Computed values

rhombohedral PbMgC₂O₆ (space group R3̄)
functional: PET-OMat-S (machine-learned potential)
cell volume (hexagonal axes, Z = 3): 362.9 Å³
volume per atom: 12.10 Å³

tetragonal Sr₅In₄Sn (space group P4/mmm)
functional: DFT (r2SCAN)
cell volume: 333.7 Å³
number of formula units Z: 1